La₃Mg₅Ag₂ intermetallic (space group P4/mbm) by r2SCAN -> shear modulus 20.7 GPa, Young's modulus 53.8 GPa, Poisson ratio 0.30, density 4.69 g/cm³, hydrostatic bulk modulus 44.6 GPa, universal anisotropy index 1.3
Sr2Zn5Sn3 (space group Ibam) by r2SCAN -> resistivity times mean free path along worst axis 36.7 ×10⁻¹⁶ Ω m²